Calculated properties

Crystal & Space group & Functional & Result \\
\hline
NbAl2 & I4/mmm & PET-OMAD-S (machine-learned potential) & cell volume V 96.99 Å³; number of atoms in the cell 6; volume per atom 16.17 Å³ \\
C$_{10}$H$_{22}$MnN$_{4}$O$_{16}$P$_{4}$ & #2 & r²SCAN+rVV10 & unit cell volume 520.7 Å³; number of atoms in the cell 57 \\